{"compound": "Mg2AlNbO6", "space_group": "R3", "system": "gap: HSE06, wavelength: 589, thickness: 500", "method": "r²SCAN with independent particles and HSE06's gap", "variation of the optical absorption onset with polarisation [eV]": 0.17, "α at λ = 589 nm [per μm]": 0.00, "theoretical maximum solar cell efficiency for a film 500 nm thick [%]": 0.0, "high-frequency dielectric constant ε_∞ in the independent-particle approximation": 3.69, "constringence": 37.9}
{"compound": "Cu2SiSe3", "space_group": "Cc", "system": "gap: own, wavelength: 589, thickness: 500", "method": "r²SCAN with independent particles and r²SCANh's gap", "variation of the optical absorption onset with polarisation [eV]": 0.18, "α at λ = 589 nm [per μm]": 11.15, "theoretical maximum solar cell efficiency for a film 500 nm thick [%]": 30.2, "high-frequency dielectric constant ε_∞ in the independent-particle approximation": 8.87}